At the DFT-HSE06 level, Ti2InN in P63/mmc shows a DOS near EF (about ±0.4 eV) of 0.387 states/eV per atom.
According to DFT-HSE06, tetragonal Mn1 Pt2 Ti1 in #139 has a DOS near EF (about ±0.4 eV) of 0.328 states/eV per atom, a spin polarisation near the Fermi level of -16.94 % and a highest spin magnetic moment among all atomic sites of 4.359 μB.
At the DFT-HSE06 level, monoclinic Ca8 In2 Pt1 in #12 shows a DOS near EF (about ±0.4 eV) of 0.582 states/eV per atom.
According to MS1, a neutral Ir vacancy defect (v_Ir) in hexagonal Au3 Hf3 Ir2 in #189 (24-atom supercell) has a DOS near EF (about ±0.4 eV) of 0.537 states/eV per atom.